DFT results

InBPSb (No. 115) was studied in PBEsol, where its conventional cell volume equals 163.8 Å³, its number of atoms in the cell equals 8 and its volume per atom equals 20.48 Å³.